Computed values

## La4N2Te2S (space group C2/m), n-type carriers
r2SCAN + spin-orbit coupling results
remark: The undoped crystal's own electrons and holes change the coefficient by 10 μV/K or more up to 10¹⁹ per cm³ at 900 K, and the second set's often at heavier doping and lower temperature too. Those values hang on the gap, and on giving electrons and holes the same relaxation time. r2SCAN usually makes a gap too narrow. HSE06 gives these bands a gap of 1.10 eV
Seebeck coefficient at 900 K (doping 1e+18 per cm³): -198 μV/K
Seebeck coefficient at 900 K (doping 1e+19 per cm³): -435 μV/K
Seebeck coefficient at 900 K (doping 1e+20 per cm³): -259 μV/K
Seebeck coefficient at 900 K (doping 1e+21 per cm³): -77 μV/K

## RbZnBe3F9 (space group P-6c2), electrons
HSE06 + spin-orbit coupling results
Seebeck coefficient at 900 K (doping 1e+18 per cm³): -574 μV/K
Seebeck coefficient at 900 K (doping 1e+19 per cm³): -376 μV/K
Seebeck coefficient at 900 K (doping 1e+20 per cm³): -190 μV/K

## ordered MgTe0.75S0.25 (space group Pmm2), n-type carriers
r2SCAN + spin-orbit coupling results
Seebeck coefficient at 900 K (doping 1e+18 per cm³): -484 μV/K
Seebeck coefficient at 900 K (doping 1e+19 per cm³): -290 μV/K
Seebeck coefficient at 900 K (doping 1e+20 per cm³): -129 μV/K

## Bi4SiSe7 (space group P-3m1), mobile holes (h⁺)
r2SCAN + spin-orbit coupling results
remark: The undoped crystal's own electrons and holes change the coefficient by 10 μV/K or more up to 10¹⁹ per cm³ at 300 K, up to 10²⁰ at 600 K and up to 10²¹ at 900 K, and the second set's often at heavier doping and lower temperature too. Those values, of which some even have their sign reversed, hang on the gap, and on giving electrons and holes the same relaxation time. r2SCAN usually makes a gap too narrow. HSE06 gives these bands a gap of 0.22 eV
Seebeck coefficient at 900 K (doping 1e+18 per cm³): -87 μV/K
Seebeck coefficient at 900 K (doping 1e+19 per cm³): -78 μV/K
Seebeck coefficient at 900 K (doping 1e+21 per cm³): 124 μV/K

## InP3 (space group R-3m), holes
HSE06 + spin-orbit coupling results
Seebeck coefficient at 900 K (doping 1e+18 per cm³): 20 μV/K
Seebeck coefficient at 900 K (doping 1e+19 per cm³): 20 μV/K
Seebeck coefficient at 900 K (doping 1e+20 per cm³): 27 μV/K
Seebeck coefficient at 900 K (doping 1e+21 per cm³): 61 μV/K

## BaCuP (space group P6_3/mmc), n-type carriers
r2SCAN + spin-orbit coupling results
remark: The undoped crystal's own electrons and holes change the coefficient by 10 μV/K or more up to 10²⁰ per cm³ at 300 K, up to 10²¹ at 600 K and up to 10²¹ at 900 K, and the second set's often at heavier doping and lower temperature too. Those values, of which some even have their sign reversed, hang on the overlap, and on giving electrons and holes the same relaxation time. r2SCAN can close a real gap. HSE06 gives these bands no gap
Seebeck coefficient at 900 K (doping 1e+19 per cm³): 1 μV/K
Seebeck coefficient at 900 K (doping 1e+20 per cm³): -5 μV/K
Seebeck coefficient at 900 K (doping 1e+21 per cm³): -45 μV/K

## β-MoGe2, n-type carriers
r2SCAN + spin-orbit coupling results
remark: The undoped crystal's own electrons and holes change the coefficient by 10 μV/K or more up to 10²¹ per cm³ at 300 K, up to 10²¹ at 600 K and up to 10²¹ at 900 K, and the second set's often at heavier doping and lower temperature too. Those values hang on the overlap, and on giving electrons and holes the same relaxation time. HSE06 gives these bands no gap
Seebeck coefficient at 900 K (doping 1e+18 per cm³): -32 μV/K
Seebeck coefficient at 900 K (doping 1e+19 per cm³): -33 μV/K
Seebeck coefficient at 900 K (doping 1e+20 per cm³): -36 μV/K
Seebeck coefficient at 900 K (doping 1e+21 per cm³): -58 μV/K

## BeSiAsP (space group I2_12_12_1), mobile holes (h⁺)
HSE06 + spin-orbit coupling results
Seebeck coefficient at 900 K (doping 1e+18 per cm³): 661 μV/K
Seebeck coefficient at 900 K (doping 1e+19 per cm³): 464 μV/K
Seebeck coefficient at 900 K (doping 1e+20 per cm³): 273 μV/K
Seebeck coefficient at 900 K (doping 1e+21 per cm³): 115 μV/K